DFT results

r²SCAN + SOC run on Ag2O3 (silver(III) oxide) [Fdd2, No. 43], holes (remark: The undoped crystal's own electrons and holes change the coefficient by 10 μV/K or more up to 10¹⁹ per cm³ at 600 K and up to 10²⁰ at 900 K, and the second set's often at heavier doping and lower temperature too. Those values, of which some even have their sign reversed, hang on the gap, and on giving electrons and holes the same relaxation time. r2SCAN usually makes a gap too narrow. HSE06 gives these bands a gap of 1.71 eV) finished: Seebeck coefficient at 300 K (doping 1e+18 per cm³) = 732 μV/K, Seebeck coefficient at 300 K (doping 1e+19 per cm³) = 534 μV/K, Seebeck coefficient at 300 K (doping 1e+20 per cm³) = 338 μV/K, Seebeck coefficient at 300 K (doping 1e+21 per cm³) = 160 μV/K
r²SCAN + SOC run on GaVO4 (gallium vanadate) [I-4, No. 82], holes (remark: The holes are so heavy that they may hop rather than move in bands, which the calculation assumes) finished: Seebeck coefficient at 300 K (doping 1e+18 per cm³) = 850 μV/K, Seebeck coefficient at 300 K (doping 1e+19 per cm³) = 652 μV/K, Seebeck coefficient at 300 K (doping 1e+20 per cm³) = 453 μV/K, Seebeck coefficient at 300 K (doping 1e+21 per cm³) = 256 μV/K